Computed values

Rb2YBiTe4 (rubidium yttrium bismuth telluride) [#10]
functional: DFT (PBEsol)
lowest Γ-point phonon frequency excluding acoustic modes (imaginary reported as negative): 34.02 cm^-1
mean high-frequency relative permittivity: 8.519
static refractive index n(0) averaged over directions: 2.919

ordered W0.5Mo0.5Pt2 [#123], +2.4% uniaxial strain parallel to [001]
functional: hybrid DFT (HSE06)
lowest Γ-point phonon frequency excluding acoustic modes (imaginary reported as negative): 42.43 cm^-1

V-Ru compound V5Ru [#65]
functional: PET-OMAD-S (machine-learned potential)
lowest Γ-point phonon frequency excluding acoustic modes (imaginary reported as negative): 209.7 cm^-1

B19 WIr [Pmma], -0.75% biaxial strain in the (100) plane
functional: hybrid DFT (HSE06)
lowest Γ-point phonon frequency excluding acoustic modes (imaginary reported as negative): 75.04 cm^-1

ordered AlP0.5As0.5 [#115], under 1 GPa
functional: DFT (PBEsol)
lowest Γ-point phonon frequency excluding acoustic modes (imaginary reported as negative): 110.6 cm^-1
mean κ_lat (T = 300 K): 50.98 W/(m·K)
κ_lat ⊥ c at 300 K: 53.68 W/(m·K)
κL,c(300 K): 45.58 W/(m·K)
directionally averaged lattice thermal conductivity at 300 K without isotope scattering: 50.98 W/(m·K)

InAl2NP2 [#44], under 8 GPa
functional: DFT (PBEsol)
lowest Γ-point phonon frequency excluding acoustic modes (imaginary reported as negative): 122.4 cm^-1
mean κ_lat (T = 300 K): 27.95 W/(m·K)
directionally averaged lattice thermal conductivity at 300 K without isotope scattering: 28.01 W/(m·K)

Pt-Al compound Pt2Al3 [#139], with the lattice vectors of Ru2Al3
functional: DFT (PBEsol)
lowest Γ-point phonon frequency excluding acoustic modes (imaginary reported as negative): 79.68 cm^-1

InGaSc4N6 (indium gallium scandium nitride) [#8]
functional: DFT (PBEsol)
lowest Γ-point phonon frequency excluding acoustic modes (imaginary reported as negative): 24.93 cm^-1
mean high-frequency relative permittivity: 7.349
static refractive index n(0) averaged over directions: 2.711

ordered Si2.5Ge1.5C [#160]
functional: MACE-MPA-0 (machine-learned potential)
lowest Γ-point phonon frequency excluding acoustic modes (imaginary reported as negative): 54.71 cm^-1

InSe (indium(II) selenide) [#12], -0.75% (100) biaxial strain
functional: r²SCAN+D3(BJ)
remark: doubtful: it relaxed to a cell whose proportions differ from the given one's by over 8%
lowest Γ-point phonon frequency excluding acoustic modes (imaginary reported as negative): 61.24 cm^-1

Ti4Al3 [P6/mmm]
functional: EAM (force field)
remark: doubtful: it relaxed to a cell whose proportions differ from the given one's by over 8%
lowest Γ-point phonon frequency excluding acoustic modes (imaginary reported as negative): 117.4 cm^-1

GaAlB3N5 [#160]
functional: DFT (r2SCAN)
lowest Γ-point phonon frequency excluding acoustic modes (imaginary reported as negative): 131.7 cm^-1

NaLiTeO4 [I-4], +0.8% uniaxial strain along [110]
functional: DFT (PBEsol)
lowest Γ-point phonon frequency excluding acoustic modes (imaginary reported as negative): 135.3 cm^-1

stannite Cu2CdSiTe4, +0.5% (001) biaxial strain
functional: DFT (r2SCAN)
lowest Γ-point phonon frequency excluding acoustic modes (imaginary reported as negative): 44.78 cm^-1

chalcopyrite cadmium silicon diarsenide [#122]
functional: DFT (PBEsol)
lowest Γ-point phonon frequency excluding acoustic modes (imaginary reported as negative): 44.89 cm^-1
mean κ_lat (T = 300 K): 6.855 W/(m·K)
κ_lat ⊥ c at 300 K: 7.145 W/(m·K)
κL,c(300 K): 6.276 W/(m·K)
directionally averaged lattice thermal conductivity at 300 K without isotope scattering: 6.958 W/(m·K)

Ta-In compound Ta3In [#123]
functional: PET-OMAD-S (machine-learned potential)
lowest Γ-point phonon frequency excluding acoustic modes (imaginary reported as negative): 119.7 cm^-1